First-principles data

C7H14ClNS2Sn (P-1, No. 2)
functional: r²SCAN+rVV10
occupation n_5p per Sn atom: 1.5
Sn 5p-band center vs. VBM (occupied states): -2.79 eV
occupation n_2p per C atom: 3.0
C 2p-band center vs. VBM (occupied states): -4.43 eV
occupation n_3p per S atom: 4.3
S 3p-band center vs. VBM (occupied states): -1.76 eV